Simulation summary

Compound  Space group  Theory  Remark  Direct optical absorption onset E$_{onset}$ at 1 μm⁻¹ [eV]  Calculated offset of the absorption onset above the band gap [eV]  Direct optical absorption onset E$_{onset}$ at 10 μm⁻¹ [eV]  Coefficient of direct absorption for 589 nm light [per μm]  Limiting efficiency of a 0.5-micrometre-thick solar cell based on the direct absorption spectrum [%]
Tb$_3$GaO$_6$  Cmc2$_1$, orthorhombic  r2SCAN shifted to the HSE06 gap  4f levels left out  5.57  0.24  6.22  0.00  0.0
Cs3Bi2Cl9  P-3m1  r2SCAN+rVV10 shifted to the HSE06 gap  -  3.87  0.03  4.17  0.00  0.1
LaTiNbO$_6$  C2, monoclinic  r2SCAN shifted to the HSE06 gap  -  5.10  0.18  5.21  0.00  0.0
Zn$_3$Co$_3$(AsO$_4$)$_4$  P2$_1$/c, monoclinic  r2SCAN+U shifted to the HSE06 gap  -  4.30  0.59  5.20  0.00  0.0
K$_3$CuNi$_2$F$_9$  C2/m, monoclinic  r2SCAN+U shifted to the HSE06 gap  -  4.91  0.60  6.02  0.00  0.0
LaHP$_2$O$_7$·3H$_2$O  Aea2, orthorhombic  r2SCAN+rVV10 shifted to the HSE06 gap  -  7.25  0.09  7.68  0.00  0.0
K$_3$VBr$_6$  R$\bar{3}$c, rhombohedral  r2SCAN+U+rVV10 shifted to the HSE06 gap  -  3.19  0.29  3.51  0.00  2.9
NaBaScBr$_6$  P$\bar{3}$1c, trigonal  r2SCAN+rVV10 shifted to the HSE06 gap  -  4.74  0.04  4.78  0.00  0.0
K$_2$ZrTe$_3$O$_{12}$  R$\bar{3}$m, rhombohedral  r2SCAN shifted to the HSE06 gap  -  4.35  0.79  4.74  0.00  0.0
C$_8$H$_6$Br$_2$O  P2$_1$2$_1$2$_1$, orthorhombic  r2SCAN+rVV10 shifted to the HSE06 gap  -  4.12  0.00  4.13  0.00  0.0
KNaBeH$_4$  P6$_3$, hexagonal  r2SCAN shifted to the HSE06 gap  -  5.86  0.20  5.89  0.00  0.0
Tl$_2$VF$_5$  C2/c, monoclinic  r2SCAN+U shifted to the HSE06 gap  -  4.68  1.12  5.51  0.00  0.2